Sr5TaN4F2 in Amm2; r2SCAN meta-GGA; bulk elastic modulus 67 GPa
Zn4SnGeO8 in C2/m; rigid-ion Morse (force field); bulk elastic modulus 147 GPa
TaNbAs2 in Pc; PET-OMAD-S (machine-learned potential); bulk elastic modulus 166 GPa
CaCoO3 in Pnma; r2SCAN meta-GGA; bulk elastic modulus 189 GPa
Ta2Nb in I4/mmm; r2SCAN meta-GGA; bulk elastic modulus 193 GPa
Cs(NH3)OH in P21/c; r2SCAN+rVV10; bulk elastic modulus 25 GPa
FeSbO4 in I-4m2; r2SCAN+U; bulk elastic modulus 165 GPa
SrFeTeO6 in C2; r2SCAN meta-GGA; bulk elastic modulus 101 GPa
Ca5In4Sn in P4/mmm; r2SCAN meta-GGA; bulk elastic modulus 38 GPa
Ni2Sn5 in P4/nmm; r2SCAN meta-GGA; bulk elastic modulus 83 GPa
Sc2Zn3Al in P63/mmc; r2SCAN meta-GGA; bulk elastic modulus 92 GPa
Y6CSe2S3 in C2/m; r2SCAN meta-GGA; bulk elastic modulus 86 GPa